Simulation summary

Task: estimate the r2SCAN+SOC result for tetragonal CoAg2Cu (P4/mmm).
Answer: D(E) averaged from about 0.2 eV below to about 0.2 eV above E_F 0.388 states/eV per atom, maximum spin magnetic moment on a single atom 2.074 Bohr magnetons and magnitude of the largest atomic orbital magnetic moment 0.083 Bohr magnetons

Task: estimate the r2SCAN+U result for tetragonal CaTaWO6 (P4_2nm).
Answer: effective mass of holes in the a–b plane 9.8 m0 and hole mass parallel to the c-axis 26 m0

Q: What does r2SCAN+rVV10 give for monoclinic C18H14N2O (C2/c)?
A: The volume per atom is 9.4 Å3/atom.

Q: What does r2SCAN+U give for orthorhombic Mg14NiCoO16 (Pmmm)?
A: The magnetization M is 0.00 μB per atom.

Task: estimate the r2SCAN+DMFT at 600 K with a fixed double counting, paramagnetic, with an assumed rate for phonons result for orthorhombic MnCo5Ga6 (Immm).
Answer: dc resistivity ρ at T = 600 K (DMFT) 133.6 μΩ-cm

Q: What does r²SCAN give for Mg2AlO2(BO3) (Pbam) (at 300 K)?
A: The size of cubic forces relative to harmonic forces in per cent for classical thermal motion is 12, the four-phonon scattering as a percentage of all scattering of heat-carrying phonons is 5 and the coherence contribution to lattice thermal conductivity in percent is 5.

Q: What does r²SCAN give for Mg8NiCu2 (C2/m)?
A: The imaginary dielectric function ε_2 (interband only) at 0.5 eV is 108, the imaginary dielectric function ε_2 (interband only) at 0.75 eV is 47, the imaginary dielectric function ε_2 (interband only) at 1 eV is 27, the imaginary dielectric function ε_2 (interband only) at 1.25 eV is 24, the imaginary dielectric function ε_2 (interband only) at 1.5 eV is 26 and the imaginary dielectric function ε_2 (interband only) at 2 eV is 19.

Task: estimate the r²SCAN result for cubic Li6NBr3 (Fm-3m).
Answer: ∂E_g/∂p 98.9 meV/GPa, computed bandgap volume deformation potential α_V -2.64 eV, computed volume deformation potential of the minimum direct band gap -2.87 eV and bulk modulus −V(∂P/∂V) 26.7 GPa